Calculated properties

Within r2SCAN, cubic Ca2MgPd6 (Fm-3m) is found to have a volume of the conventional unit cell of 667.1 Å³ and a number of atoms in the cell of 36.

Within r2SCAN, hexagonal Ta2PtAl3 (P63/mmc) is found to have a unit cell volume of 184.7 Å³, a number of atoms in the cell of 12 and a volume per atom of 15.39 Å³.

Within PBEsol, Ca2TeCl2 (P-3m1) is found to have a cell volume V (5 atoms) of 135.9 Å³ and a volume per atom of 27.18 Å³.

tetragonal TiFeCoPt (P4mm) was studied in PBE, where its unit cell volume (4 atoms) equals 54.47 Å³.

Ag (R-3m) was studied in r2SCAN, where its cell volume (hexagonal axes) equals 156.1 Å³ and its number of atoms in the cell equals 9.

Within r2SCAN-L, hexagonal Hf2GeN (P63/mmc) is found to have a volume of the unit cell (Z = 2) of 121.6 Å³ and a volume per atom of 15.20 Å³.

triclinic AlGa3Se6 (P1) was studied in r2SCAN, where its volume of the conventional unit cell equals 253.7 Å³, its number of formula units Z equals 1 and its volume per atom equals 25.37 Å³.

Within PBE+D3(BJ), monoclinic Cr2MoS6 (C2/m) is found to have a unit cell volume (18 atoms) of 290.6 Å³.

monoclinic AgZnAlSe3 (Cc) was studied in PBEsol, where its unit-cell volume equals 564.5 Å³ and its number of atoms in the cell equals 24.

ScPt2Si2 (I4/mmm) was studied in SevenNet-l3i5 (machine-learned potential), where its volume of the unit cell (Z = 2) equals 166.3 Å³.

Tl3Sr2YO8 (Pmc21) was studied in r2SCAN, where its volume of the unit cell (28 atoms) equals 408.0 Å³.

Within PET-OMat-S (machine-learned potential), orthorhombic Hf2ZrTiN2 (Amm2) is found to have a unit cell volume of 178.8 Å³ and a number of atoms in the cell of 12.